Calculated properties

PET-MAD-S 1.6 (machine-learned potential) predicts that La4ZnCdAs8 (space group I-42m) has a unit cell volume of 688.2 Å³ and a number of formula units Z of 2.
optB88-vdW predicts that ordered YTe0.5S0.5 (space group R-3m) has a unit cell volume (hexagonal axes, 12 atoms) of 300.0 Å³.
r2SCAN meta-GGA gives Zr2GeN (space group P63/mmc) a unit cell volume of 126.9 Å³, a number of atoms in the cell of 8 and a volume per atom of 15.86 Å³.
r2SCAN meta-GGA predicts that RhTaO4 (space group Cmmm) has a unit cell volume (Z = 2) of 133.8 Å³.
r2SCAN meta-GGA gives K2H2Te (space group C2/c) a unit cell volume of 550.1 Å³ and a number of formula units Z of 4.
r2SCAN meta-GGA gives RhAsTe (space group P2_13) a unit cell volume (Z = 4) of 238.7 Å³.
r2SCAN meta-GGA gives CaCoGe3 (space group Pm-3n) a unit cell volume (Z = 8) of 679.6 Å³.
r2SCAN meta-GGA gives ordered Cd0.8Hg0.2Te0.2Se0.8 (space group Cm) a unit cell volume of 604.8 Å³ and a number of atoms in the cell of 20.
DFT (PBE) predicts that LiBeTaO4 (space group I-4) has a unit cell volume of 174.4 Å³ and a number of atoms in the cell of 14.
r2SCAN meta-GGA predicts that La2Lu3Pd2Ag2 (space group I4mm) has a unit cell volume (18 atoms) of 431.8 Å³.
PET-MAD-S 1.6 (machine-learned potential) predicts that Ba2SrTi3O9 (space group P4mm) has a unit cell volume (15 atoms) of 189.1 Å³ and a volume per atom of 12.61 Å³.
r2SCAN meta-GGA predicts that CaNiPH (space group P6_3mc) has a unit cell volume (8 atoms) of 118.8 Å³.